Simulation summary

When α-BaZrF6 is calculated with r2SCAN, the highest LO frequency of the IR-active modes is 586 cm^-1.